DFT results

C4H6N7NaO2 (space group P21/c) by r2SCAN+rVV10 → Pugh's ductility index (B/G) 2.09, longitudinal acoustic velocity 4.52 km s⁻¹, shear sound velocity 2.44 km s⁻¹, Debye sound velocity vD 2.73 km s⁻¹, Debye temp. 385 K, glass limit of κ_lat 1.2 W m-1 K-1
AuS (space group C2/m) by r2SCAN+rVV10 → Au 5d orbital occupancy per atom 9.3, DOS-weighted average of E − E_VBM over occupied Au 5d states -3.64 eV, S 3p orbital occupancy per atom 4.5, DOS-weighted average of E − E_VBM over occupied S 3p states -3.45 eV
Ni2Mn3O8 (space group C2/m) by r2SCAN+U → 300 K effective density of valence-band states NV 9.3e+19 cm⁻³, separation of the two highest valence bands in the VBM spin channel 0.42 eV, splitting between the highest spin-up and highest spin-down valence states 0.11 eV
Ca7RhN6 (space group Ibam) by DFT (r2SCAN) → Curie–Weiss temperature -279 K
ZnInAlS4 (space group I-4) by r2SCAN shifted to the HSE06 gap → refractive index extrapolated to infinite wavelength 2.26, electronic part of the relative permittivity (εel) 5.11, optical constant n at 589 nm 2.36, long-wavelength birefringence 0.003, birefringence (λ = 589 nm) 0.006, Abbe number (νd) 17
Mg2ScWS3O3 (space group P1) by vdW-DF-cx (remark: doubtful: it includes the strain energy of another functional's geometry) → E_f -1.92 eV atom⁻¹
AuInTe2 (space group P1) by hybrid DFT (HSE06) → bulk modulus 15 GPa
CoRhP (space group P4/nmm) by DFT (r2SCAN) → real part of the dielectric function at 633 nm 12, imaginary part of the dielectric constant at a wavelength of 633 nm 18
ScNi5 (space group F-43m) by DFT (r2SCAN) → ε2^inter(3 eV) 13, ε2^inter(5 eV) 8.3
Ag2CuGeTe4 (space group I-4) by r2SCAN+rVV10 (remark: metallic, and in good metals electrons carry most of the heat) → Pugh's ductility index (B/G) 4.32, longitudinal acoustic velocity 3.34 km s⁻¹, shear sound velocity 1.40 km s⁻¹, Debye sound velocity vD 1.59 km s⁻¹, Debye temp. 154 K, glass limit of κ_lat 0.36 W m-1 K-1
Au6AgPd (space group Cmmm) by PET-MAD-S 1.6 (machine-learned potential) → lowest q = 0 optical phonon frequency ν_opt (minus sign if imaginary) 57.54 cm^-1
half-Heusler TbPtSb by DFT (r2SCAN) → elastic stiffness constant C11 179 GPa, elastic stiffness constant C12 73.3 GPa, elastic stiffness constant C44 52.5 GPa
NiIr2F9 (space group P321) by DFT (r2SCAN) → net magnetization 0.25 Bohr magnetons per atom
TlLaCdSe3 (space group Cmcm) by r2SCAN+rVV10 → minimum Cd–Se interatomic distance 2.60 Å, minimum La–Se interatomic distance 3.01 Å, minimum Tl–Se interatomic distance 3.31 Å
Pb2Cd2SSe3 (space group Pm) by DD-RSH-CAM → calculated lowest direct band-gap energy E_dir 1.062 eV
amorphous Zr-Si (32 at.% Si, balance Zr) by DFT (r2SCAN) (remark: a learned potential made the glass; this method failed its lab check) → κ_tot at 600 K 8.00 W m-1 K-1
CsPbO6I (space group P312), same cell size and shape as CsGeO6I by PBE0+SOC → calculated bandgap 5.14 eV
Ag2CoV2Te6 (space group C2/m) by r2SCAN+rVV10 → E_f -0.22 eV atom⁻¹
Ba2LaBiO6 (space group C2/m), fluorine replacing oxygen, 4i site at (0.27, 0, 0.19), under the growth conditions most favorable for the defect by r2SCAN with HSE06 band edges (remark: further charges may be stable) → formation energy for EF in the middle of the band gap 0.25 eV
(010) CuCo3(PO4)4 surface (space group Pm), 2 O termination above Co2P2O4, 2 O and 2 O and, on the other side, O termination above O and CuCoP2O4 by DFT (r2SCAN) → γ_avg 0.35 J/m^2, mean tensile surface stress τ (in-plane average) 0.7 N/m
olivine MgCoSiO4, double counting: following, bands: pbesol, kelvin: 600 by PBEsol+DMFT at 600 K → magnetic-ion share of the DMFT DOS at the gap edge where that share is smaller (0 if gapless or if a wide band sets the gap) 0.00 %
LaYO2Te (space group I4mm), at 300 K by DFT (r2SCAN) → a-axis lattice thermal conductivity 6.7 W m-1 K-1, κL,b 6.7 W m-1 K-1, LTC along the c-axis 2.4 W m-1 K-1
Ca3AlSb3 (space group Pnma) by r2SCAN+rVV10 → root mean square displacement (RMSD) of Sb along the crystallographic a axis at 298 K 0.099 Å, rms displacement u_rms of Sb along [010] at T = 298 K 0.096 Å, Sb c-axis RMS displacement at 298 K 0.102 Å
CuGa2Te4 (space group P-42m) by r2SCAN+rVV10 → mean atoms-in-molecules (AIM) charge on Cu 0.22 e, mean atoms-in-molecules (AIM) charge on Ga 0.67 e, mean atoms-in-molecules (AIM) charge on Te -0.39 e